Computed values

| Formula | Space group | System | Method | Remark | Result |
|---|---|---|---|---|---|
| Mg$_{4}$P$_{6}$N$_{12}$S | I$\bar{4}$3m, no. 217 | oxygen substituting for nitrogen (ON) | r2SCAN with HSE06 band edges | - | zero phonon line (hole capture at charge -1) 3.61 eV; relaxation energy (hole capture at charge -1) 1.17 eV; mean phonon energy (hole capture at charge -1) 82 meV; lower bound on the Huang Rhys factor (hole capture at charge -1) 14.3; classical barrier to nonradiative capture (hole capture at charge -1) 1.27 eV; emission peak if radiative (hole capture at charge -1) 2.44 eV |
| Pb3ZrTi2O9 | Pmm2 | Al on Zr's site | r2SCAN with HSE06 band edges | further charges may be stable | zero phonon line (electron capture at charge 0) 2.93 eV; relaxation energy (electron capture at charge 0) 1.10 eV; mean phonon energy (electron capture at charge 0) 38 meV; lower bound on the Huang Rhys factor (electron capture at charge 0) 29.0; classical barrier to nonradiative capture (electron capture at charge 0) 0.76 eV; emission peak if radiative (electron capture at charge 0) 1.83 eV |